Simulation summary

We ran r2SCAN+rVV10 on a P4_2/mnm CrO2(110)/Im-3m V(100) junction and found that its work of separation is 6.61 J/m2, its shortest interatomic distance across the interface is 1.97 Å and its Φ(CrO2) − Φ(V) is 2.14 eV.
When P4mm BaTiO3(110) on Pca21 HfO2(110) is calculated with r2SCAN+rVV10, the work of separation is 1.90 J/m2, the shortest interatomic distance across the interface is 1.83 Å and the interface dipole is -0.08 eV.
When Cmc21 Sr2Nb2O7(010) on Cmcm Al2TiO5(010) is calculated with r2SCAN+rVV10, the work of separation is 0.542 J/m2, the shortest interatomic distance across the interface is 1.86 Å and the interface dipole is -0.803 eV.
We ran r2SCAN+rVV10 on a Pbcn Mo2C(111)/Pm-3m MgPd(110) junction and found that its work of separation is 2.91 J/m2, its shortest interatomic distance across the interface is 2.12 Å and its Φ(Mo2C) − Φ(MgPd) is -0.0439 eV.
We ran r2SCAN+rVV10 on In(101)/Ta-terminated TaN(0001) (tungsten carbide type) and found that its work of separation is 3.03 J/m2, its work of adhesion Wad (at most 2γ_metal) is 1.03 J/m2, its contact angle θ is 0 degrees and its equilibrium interfacial distance d0 is 2.45 Å.
When a Pm-3m CoAl(110)/P6_3/mmc GaS(0001) junction is calculated with r2SCAN+rVV10 (remark: this method failed a lab check: work of separation), the work of separation is 0.584 J/m2.
We ran r2SCAN+rVV10 on a P2_1/c La2SiO5(100)/Pnma GeSe(100) junction and found that its work of separation is 0.68 J/m2, its shortest interatomic distance across the interface is 1.91 Å and its interface dipole is -1.69 eV.
We ran r2SCAN+rVV10 on a Fm-3m Ir(111)/Pnma Sr2Ge(010) junction (remark: this method failed a lab check: work of separation) and found that its work of separation is 2.83 J/m2.
When a P-6m2 TaN(10-10)/P6_3/mmc C(0001) junction is calculated with r2SCAN+rVV10, the work of separation is 0.45 J/m2, the shortest interatomic distance across the interface is 3.39 Å and the Φ(TaN) − Φ(C) is 1.13 eV.
We ran r2SCAN+rVV10 on CoAl(110)/Al-terminated aluminium diboride-structured AlB2(0001) and found that its work of separation is 3.45 J/m2, its work of adhesion Wad (at most 2γ_metal) is 3.45 J/m2, its contact angle θ is 73 degrees and its equilibrium interfacial distance d0 is 1.82 Å.
When a Fm-3m TiC(100)/Pa-3 PdSb2(100) junction is calculated with r2SCAN+rVV10, the work of separation is 0.993 J/m2, the shortest interatomic distance across the interface is 2.25 Å and the Φ(TiC) − Φ(PdSb2) is -0.0710 eV.
We ran r2SCAN+rVV10 on a P4/nmm HfSiS(001)/Pm-3m NbO(110) junction and found that its work of separation is 1.11 J/m2, its shortest interatomic distance across the interface is 2.47 Å and its Φ(HfSiS) − Φ(NbO) is 2.22 eV.
We ran r2SCAN+rVV10 on an Im-3m V(110)/P2_13 CoSi(100) junction, coincidence cell 4 and found that its work of separation is 5.01 J/m2, its shortest interatomic distance across the interface is 2.38 Å and its Φ(V) − Φ(CoSi) is 0.296 eV.
When a Pbam Y4C5(010)/Fm-3m Cu(111) junction is calculated with r2SCAN+rVV10, the work of separation is 2.44 J/m2, the shortest interatomic distance across the interface is 1.92 Å and the Φ(Y4C5) − Φ(Cu) is -2.02 eV.
When a bilayer of Pd5AlI2 is calculated with r2SCAN+rVV10, the work of separation is 0.391 J/m2, the interlayer shear stiffness is 29.5 GPa/nm and the vdW gap between facing atomic planes is 2.71 Å.
When Fm-3m Pt(100) on Fd-3m TiW(100) [bcc (100)] is calculated with r2SCAN+rVV10, the work of separation is 6.46 J/m2, the shortest interatomic distance across the interface is 2.54 Å and the Φ(Pt) − Φ(TiW) is 1.98 eV.
When a Fm-3m CaS(100)/P4/nmm TmOI(001) junction, coincidence cell 2 is calculated with r2SCAN+rVV10, the work of separation is 0.237 J/m2, the shortest interatomic distance across the interface is 3.71 Å and the interface dipole is 0.223 eV.
We ran r2SCAN+rVV10 on Cd(0001)/B-terminated aluminium diboride-structured AlB2(10−14) and found that its work of separation is 1.33 J/m2, its work of adhesion Wad (at most 2γ_metal) is 0.92 J/m2, its contact angle θ is 0 degrees and its equilibrium interfacial distance d0 is 1.96 Å.
When a R-3m Bi2Te3(0001)/P6_3/mmc WS2(0001) junction is calculated with r2SCAN+rVV10, the work of separation is 0.28 J/m2, the shortest interatomic distance across the interface is 3.49 Å and the interface dipole is -0.08 eV.
We ran r2SCAN+rVV10 on a Fm-3m SrS(100)/Fm-3m PbS(100) junction and found that its work of separation is 0.929 J/m2 and its shortest interatomic distance across the interface is 2.98 Å.
We ran r2SCAN+rVV10 on a Pnna BiTaO4(010)/P2/c GdTaO4(001) junction and found that its work of separation is 0.465 J/m2, its shortest interatomic distance across the interface is 2.59 Å and its interface dipole is -0.325 eV.
We ran r2SCAN+rVV10 on a F-43m ZnSe(100)/Fd-3m MgIn2S4(100) junction and found that its work of separation is 1.64 J/m2, its shortest interatomic distance across the interface is 2.31 Å and its interface dipole is 0.44 eV.
We ran r2SCAN+rVV10 on a Fm-3m Th(100)/Fddd TiSi2(010) junction, coincidence cell 2 and found that its work of separation is 2.85 J/m2, its shortest interatomic distance across the interface is 2.84 Å and its Φ(Th) − Φ(TiSi2) is -0.687 eV.
When a Pm-3m FeNi3(111)/Cmc2_1 Si2N2O(010) junction is calculated with r2SCAN+rVV10 (remark: this method failed a lab check: work of separation), the work of separation is 2.36 J/m2.
When a Pm-3m NbRh3(110)/P-3m1 Ge2Sb2Te5(0001) junction is calculated with r2SCAN+rVV10 (remark: this method failed a lab check: work of separation), the work of separation is 2.95 J/m2.
We ran r2SCAN+rVV10 on a Pm-3m YPt3(100)/Fm-3m Cu(100) junction, coincidence cell 4 and found that its work of separation is 3.69 J/m2 and its shortest interatomic distance across the interface is 2.41 Å.
When a R3m MoS2(0001)/Fm-3m Na2O(110) junction is calculated with r2SCAN+rVV10, the work of separation is 0.46 J/m2, the shortest interatomic distance across the interface is 2.86 Å and the interface dipole is 1.13 eV.
We ran r2SCAN+rVV10 on a Pm-3m PaIr3(100)/P4/mmm CoPt(001) junction and found that its work of separation is 5.11 J/m2, its shortest interatomic distance across the interface is 2.45 Å and its Φ(PaIr3) − Φ(CoPt) is 0.708 eV.
When an I4_1md NbAs(101)/C2/m MnPS3(001) junction is calculated with r2SCAN+rVV10 (remark: this method failed a lab check: work of separation), the work of separation is 0.441 J/m2.
When an I-42m Cu2ZnGeSe4(001)/P4_2/mbc PdSe(001) junction is calculated with r2SCAN+rVV10, the work of separation is 0.86 J/m2, the shortest interatomic distance across the interface is 2.40 Å and the interface dipole is -0.29 eV.
When I-43d Y2C3(110) on Pm-3m SrHg(110) is calculated with r2SCAN+rVV10, the work of separation is 1.66 J/m2, the shortest interatomic distance across the interface is 2.75 Å and the Φ(Y2C3) − Φ(SrHg) is 0.19 eV.
When a Pmmn CuTe(001)/P6_3mc CdSe(11-20) junction is calculated with r2SCAN+rVV10 (remark: this method failed a lab check: work of separation), the work of separation is 0.22 J/m2.